Calculated properties

[DFT (PBEsol)] Li3ClBr2 in Imm2, #44: volume of the conventional unit cell (Z = 2) = 275.5 Å³
[DFT (PBEsol)] Cs2RbKH4 in P4/mmm: cell volume V = 223.1 Å³, number of atoms in the cell = 8, volume per atom = 27.89 Å³
[DFT (PBEsol)] Ir8Te3S9 in P1, #1: unit cell volume (20 atoms) = 344.9 Å³
[DFT (r2SCAN)] PdInSn in F-43m, #216: cell volume V (12 atoms) = 265.7 Å³, volume per atom = 22.14 Å³
[PBE+D3] Li2N2S3O3 in C2: conventional cell volume (20 atoms) = 274.5 Å³
[DFT (r2SCAN)] Ba3Hg2Cd6Zn4 in I4/mmm, #139: unit cell volume (30 atoms) = 782.1 Å³
[DFT (r2SCAN)] Li3Nb4O8 in P2/m, #10: conventional cell volume = 154.8 Å³, number of atoms in the cell = 15
[MACE-MPA-0 (machine-learned potential)] CdHgZn2Sn4Sb8 in C2, #5: volume of the conventional unit cell = 1092 Å³, number of formula units Z = 2, volume per atom = 34.13 Å³